{"formula": "tetragonal MnHg2S3", "sg": "I-4m2", "xc": "GGA-PBE", "magnetic moment [μB/formula unit]": 0.00}